Calculated properties

We ran r2SCAN meta-GGA on FeZn2 [#63] and found that its real permittivity ε′ at 633 nm is -4.3 and its imaginary dielectric function ε_2(633 nm) is 19.
We ran r2SCAN+rVV10 on TlHfPS5 [P-1] and found that its second-order elastic constant C44 is 9.1 GPa, its second-order elastic constant C55 is 8.7 GPa, its second-order elastic constant C66 is 8.2 GPa, its second-order elastic constant C14 is 4.6 GPa, its second-order elastic constant C15 is 1.0 GPa and its second-order elastic constant C16 is 2.7 GPa.
We ran r2SCAN+rVV10 on Br6Cs2Np [#225] and found that its largest phonon frequency in the Brillouin zone is 212 cm^-1, its highest LO phonon frequency at Γ is 210 cm^-1, its first moment of the normalized phonon density of states is 85 cm^-1, its T_D derived from the average phonon frequency is 163 K, its width of the largest phonon bandgap is 63 cm^-1 and its E_ZPE is 15.8 meV per atom.
We ran an optimally tuned hybrid (PBE-based, with a spin-orbit correction) on Ga2O6Sr3 [#139] and found that its calculated optimally tuned hybrid-functional separation between the lowest direct gap and the fundamental gap is 0.68 eV.
When CeS6Th5 [#12] is calculated with r2SCAN meta-GGA, the heat of formation is -2.09 eV per atom.
We ran r2SCAN shifted to the HSE06 gap on CrN2Sr [#14] and found that its refractive index in the long-wavelength limit is 3.54, its high-frequency relative permittivity is 12.5, its long-wavelength birefringence is 2.113, its birefringence at a wavelength of 589 nm is 2.467 and its photon energy at which the direct absorption coefficient reaches 1 μm⁻¹ is 1.29 eV.
We ran GW (G0W0 from HSE06) on AgCu2PS4 [#31] ([010] axis strained uniaxially by +2.4%) and found that its calculated smallest valence-to-conduction band gap at the same k-point is 2.494 eV.
We ran r2SCAN meta-GGA on B4NiTm [#55] and found that its real permittivity ε′ at 633 nm is 3.2 and its imaginary dielectric function ε_2(633 nm) is 12.
When cadmium hafnate(0001) [#148] is calculated with r2SCAN meta-GGA, the surface energy per unit area is 0.75 J/m2.
When PdSbV6 [#200] is calculated with r2SCAN meta-GGA, the heat of formation is -0.15 eV per atom.
When Ge3La2Ru3(001) [#129] is calculated with r2SCAN meta-GGA, the surface energy per unit area is 0.42 J/m2.
We ran r2SCAN+D3(BJ)-ATM on a neutral native N interstitial (N_{i}) in NWZr [#129] (supercell size: 24 atoms, reference: pure elements) and found that its defect formation enthalpy ΔH_f is -3.30 eV.